Simulation summary

We ran r²SCAN+rVV10 and r²SCAN on the silver cadmium aluminum telluride AgCd2AlTe4 (space group I-42m) and found that its maximum longitudinal piezoelectric stress coefficient is 0.14 C/m2, its maximum longitudinal piezoelectric coefficient d33* is 3.3 pC/N, its maximum shear piezoelectric coefficient d is 7.0 pC/N, its unsigned hydrostatic piezo coefficient dh is 0.0 pC/N, its largest longitudinal open-circuit electric field per unit uniaxial stress is 36.1 mV m/N and its max. coupling kt² is 0.3 %.
When the Cu-Cd-Sn compound Cu13Cd2Sn3 (space group I-4m2) is calculated with r2SCAN, the formation energy is 0.04 eV per atom.
We ran r²SCAN with HSE06 band edges on a Cl-for-O substitution (Cl_{O}) in γ-yttrium disilicate (space group P2_1/c) (on the 4e position, fractional coordinates 0.29, 0.55, 0.14) and found that its (+/-) charge transition level above the VBM is 5.20 eV and its (+/-) charge transition level below the CBM is 1.53 eV.
We ran r2SCAN on Cr2VSe4 (space group C2/m) and found that its average net Bader charge per Cr atom is 1.24 e, its average net Bader charge per V atom is 1.25 e and its average net Bader charge per Se atom is -0.94 e.
When the niobium tin telluride Nb12Sn3Te (space group Pmmm) is calculated with r2SCAN, the reflectance (λ = 450 nm) is 55 %, the reflectance (λ = 550 nm) is 56 %, the reflectance (λ = 633 nm) is 57 % and the reflectance (λ = 650 nm) is 57 %.
When PNH3F5 (space group P2_1/c) is calculated with r²SCAN+rVV10, the mean P Bader volume is 2.3 Å^3, the mean N Bader volume is 11.8 Å^3, the mean H Bader volume is 2.6 Å^3 and the mean F Bader volume is 13.2 Å^3.
When the W-Ir-Pd compound W2Ir5Pd (space group Amm2) is calculated with r2SCAN, the perceptual lightness L* is 81, the CIELAB a* is 0.00, the CIELAB b* is -1 and the C*ab is 1.
When AlB3N3As (space group P-6m2) is calculated with r²SCAN+rVV10, the formation energy is 1.79 eV per atom.
We ran r²SCAN+rVV10 on the gallium tantalum bromide GaTaBr6 (space group C2/m) and found that its cell volume per atom is 31.1 A^3/atom.
We ran r2SCAN on the Sc-Rh-Ag compound Sc5Rh4Ag (space group P4/mmm) and found that its plasma energy is 4.17 eV, its rms band velocity at the Fermi level is 5.51 ×10⁵ m/s, its bulk resistivity × electron mean free path is 16.8 ×10⁻¹⁶ Ω m², its smallest intraband plasma frequency is 4.09 eV, its Drude plasma energy (maximum over directions) is 4.32 eV and its electrical resistivity times electron mean free path (ρ·λ) for transport along the best axis is 16.7 ×10⁻¹⁶ Ω m².
When Cs3AuBr2 (space group I4/mmm) (on the lattice of Cs3AuI2) is calculated with PBEsol+D3, the wavenumber of the lowest-lying optical phonon at the Brillouin zone centre (negative if imaginary) is 25.86 1/cm.
We ran r²SCAN+rVV10 on the sodium thallium selenide Na5TlSe4 (space group P2_1/m) and found that its mean Na Bader volume is 10.2 Å^3, its mean Tl Bader volume is 26.5 Å^3 and its mean Se Bader volume is 45.4 Å^3.
When the cesium gold bromide CsAuBr6 (space group R-3) is calculated with r²SCAN+D3(BJ)-ATM (remark: doubtful), the static k value is 8.7.
We ran HSE06 + spin-orbit coupling on holes in Ba2PO3N (space group Pnma) and found that its (PF/τ)_max (300 K) is 15 ×10¹⁰ W/(m K² s), its (PF/τ)_max (600 K) is 32 ×10¹⁰ W/(m K² s) and its (PF/τ)_max (900 K) is 43 ×10¹⁰ W/(m K² s).
We ran MS-PBEl on the Cu-In compound Cu2In (space group Fd-3m) and found that its cell volume per atom is 14.6 A^3/atom.
We ran r²SCAN+U on the calcium manganese oxide Ca6MnO8 (space group Fm-3m) and found that its average manganese spin moment with its induced spin polarisation included is 3 Bohr magnetons.